formula, space group, theory, result
rhombohedral In3Al2P2As3, R3m, GFN1-xTB (tight binding), "cell volume (hexagonal axes, 30 atoms) 727.7 Å³; volume per atom 24.26 Å³"
tetragonal InGaAl2N4, I-42m, DFT (LDA), cell volume 184.9 Å³; number of formula units Z 2
tetragonal LaHgBi2, P4/mmm, r2SCAN+rVV10, cell volume (4 atoms) 116.0 Å³
monoclinic Cs2KTlF4, Cm, r2SCAN-L, cell volume 389.0 Å³; number of atoms in the cell 16
tetragonal Ta2VSi, I-42m, DFT (r2SCAN), cell volume 503.0 Å³; number of atoms in the cell 32
trigonal KScMnCl6, P312, revPBE0, cell volume (9 atoms) 274.1 Å³
tetragonal Sr2HfPbO6, P4/mmm, MACE-MPA-0 (machine-learned potential), cell volume 149.2 Å³; number of formula units Z 1
NaAlSiS4, I-4, DFT (r2SCAN), cell volume 328.7 Å³; number of formula units Z 2
hexagonal TbAg3(CN)6·3H2O, P6_3/mcm, r2SCAN+rVV10, cell volume 650.5 Å³; number of formula units Z 2
GaAlNSb, Pm, DFT-PBEsol, cell volume (8 atoms) 144.9 Å³
monoclinic RbAcSiTe4, P2_1/m, r2SCAN+rVV10, cell volume 528.5 Å³; number of atoms in the cell 14
orthorhombic YMnInS3, Pnma, r2SCAN+rVV10, cell volume (Z = 4) 590.6 Å³
monoclinic Co2Ag2Ir3, Cm, DFT-PBEsol, cell volume (Z = 2) 192.9 Å³
monoclinic In3Ga4SbAs6, Cm, SevenNet-l3i5 (machine-learned potential), cell volume 757.9 Å³; number of atoms in the cell 28
tetragonal Mn6NiAlC2, P4/mmm, PET-OMat-S (machine-learned potential), cell volume (Z = 1) 109.8 Å³
MgV2Se3, P-6m2, r2SCAN+rVV10, cell volume (12 atoms) 227.4 Å³; volume per atom 18.95 Å³
tetragonal K2Na2Cd4Bi3As, I4mm, DFT-PBEsol, cell volume (24 atoms) 707.9 Å³; volume per atom 29.50 Å³
Co2PtO6, P-31m, DFT (r2SCAN), cell volume 99.00 Å³; number of formula units Z 1
cubic BaSrAgBi, F-43m, r2SCAN+rVV10, cell volume (Z = 4) 545.4 Å³
tetragonal ZrO2, P4_2/nmc, DFT (r2SCAN), cell volume (6 atoms) 67.80 Å³; volume per atom 11.30 Å³
trigonal TaSn2Se6, P-3m1, PBE+D3(BJ), cell volume (9 atoms) 216.1 Å³; volume per atom 24.01 Å³
Li2Sr2LaN3, P3m1, rev-vdW-DF2, cell volume (8 atoms) 153.8 Å³; volume per atom 19.22 Å³
rhombohedral SrAl2O4, R-3m, DFT (r2SCAN), "cell volume (hexagonal axes, Z = 9) 1289 Å³"
trigonal Mn4Fe2Ga3, P-3m1, DFT (r2SCAN), cell volume 122.2 Å³; number of formula units Z 1